Simulation summary

KBi3O4Cl2 [Amm2] was studied in r2SCAN, where its effective mass of electrons equals 0.60 m_0.
Within r2SCAN, Mg4Pd5Sn [P4/mmm] is found to have a real permittivity ε′ at 633 nm of -9.9 and an optical dielectric constant (imaginary part, 633 nm) of 7.1.